First-principles data

compound; space group; case; experiment; method; calculated min. direct gap [eV]
AlAs; -; P = 1 GPa; AlAs (zincblende, F-43m) at ambient pressure: smallest direct gap = 3.14 eV (300 K, transmission); HSE06@PBE; 2.891
antifluorite K2O; Fm-3m; -; -; HSE06@PBE; 3.889
BrClPb; P4/nmm, #129; -; -; r2SCAN meta-GGA; 3.286
AsGa; -; (001) plane strained biaxially by -3%; unstrained AsGa (zincblende, F-43m): band gap = 1.43 eV; GW (G₀W₀@PBE); 1.488
MgAgAs-type AuScSn; -; -; -; r2SCAN meta-GGA; 1.428
C2SiZr; R3m, #160; under uniaxial strain of +2.25% in the [0001] direction, other dimensions fixed; -; HSE06@PBE; 1.731
AlLaO6Sc2; P-3m1, #164; -; -; HSE06 hybrid DFT; 4.689
GaIn2Se3; C2/m, #12; (001) plane strained biaxially by -3%; -; PBEsol+D3; 1.368